## SrCd₂PbTeSe₃ (Pm)
DFT-LDA results
volume of the unit cell (8 atoms): 239.5 Å³
volume per atom: 29.94 Å³

## PaNi₂Ga (Fm3̄m)
r2SCAN meta-GGA results
volume of the unit cell: 252.6 Å³
number of formula units Z: 4
volume per atom: 15.79 Å³

## Pb₂CdSSe₂ (P3̄m1)
TM results
volume of the unit cell (Z = 1): 154.5 Å³
volume per atom: 25.76 Å³

## NbWS₂Se₂ (Cm)
PBE+D3(BJ) results
volume of the unit cell (Z = 2): 227.8 Å³